First-principles data

r2SCAN run on Hf2BBi (R-3m, no. 166) finished: magnitude of the B quadrupole coupling constant = 0.058 MHz, highest B NQR frequency = 0.029 MHz, electric field gradient V_zz at Bi = -60.0 ×10²¹ V/m², η of the EFG at Bi = 0.00, magnitude of the Bi quadrupole coupling constant = 613 MHz, highest Bi NQR frequency = 102 MHz
r2SCAN run on Mg2IrGe (P63/mmc, no. 194) finished: magnitude of the Ge quadrupole coupling constant = 84.5 MHz, highest Ge NQR frequency = 14.1 MHz
r2SCAN run on ScCr2B6 (Immm) finished: magnitude of the Cr quadrupole coupling constant = 16.2 MHz, highest Cr NQR frequency = 8.25 MHz
r²SCAN+U run on AlCrWO6 (P-31c, no. 163) finished: magnitude of the Cr quadrupole coupling constant = 0.711 MHz, highest Cr NQR frequency = 0.357 MHz, electric field gradient V_zz at W = 14.4 ×10²¹ V/m², η of the EFG at W = 0.00, electric field gradient V_zz at O = 4.57 ×10²¹ V/m², η of the EFG at O = 0.80